PBE run on SrFe2As2 (Sr-122) (space group #139) finished: largest atom-resolved magnetic moment = 1.86 μ_B, volume magnetization μ_0M = 0.00 T, modulus of the electron spin polarization P(E_F) = 0.0 %, ferromagnetic stabilization energy relative to the lowest competing magnetic order = -63 meV per magnetic atom [experiment: ordered moment 0.94 μB (for Fe)]
r2SCAN run on NiVH3 (space group #63) finished: largest atom-resolved magnetic moment = 1.29 μ_B, volume magnetization μ_0M = 0.00 T, modulus of the electron spin polarization P(E_F) = 0.0 %, ferromagnetic stabilization energy relative to the lowest competing magnetic order = -150 meV per magnetic atom
r2SCAN run on Pt2GdSi (space group #62) finished: largest atom-resolved magnetic moment = 7.05 μ_B, volume magnetization μ_0M = 1.18 T, modulus of the electron spin polarization P(E_F) = 19 %, ferromagnetic stabilization energy relative to the lowest competing magnetic order = 6 meV per magnetic atom
PBE run on CoMnGe2 (space group #31) finished: largest atom-resolved magnetic moment = 2.44 μ_B, volume magnetization μ_0M = 0.57 T, modulus of the electron spin polarization P(E_F) = 51 %, ferromagnetic stabilization energy relative to the lowest competing magnetic order = 51 meV per magnetic atom
r2SCAN run on Rh2F13 (space group #2) finished: largest atom-resolved magnetic moment = 1.32 μ_B, volume magnetization μ_0M = 0.00 T, ferromagnetic stabilization energy relative to the lowest competing magnetic order = -10 meV per magnetic atom
r2SCAN run on InAuPdGd (space group #216) finished: largest atom-resolved magnetic moment = 7.07 μ_B, volume magnetization μ_0M = 1.03 T, modulus of the electron spin polarization P(E_F) = 10 %, ferromagnetic stabilization energy relative to the lowest competing magnetic order = 0.0 meV per magnetic atom
r²SCAN+U+rVV10 run on RbTiCl3 (space group Pm-3m) finished: largest atom-resolved magnetic moment = 1.56 μ_B, volume magnetization μ_0M = 0.00 T, ferromagnetic stabilization energy relative to the lowest competing magnetic order = -34 meV per magnetic atom
r2SCAN run on Co2GaAl (space group Fm-3m) finished: largest atom-resolved magnetic moment = 0.69 μ_B, volume magnetization μ_0M = 0.00 T, modulus of the electron spin polarization P(E_F) = 0.0 %, ferromagnetic stabilization energy relative to the lowest competing magnetic order = -33 meV per magnetic atom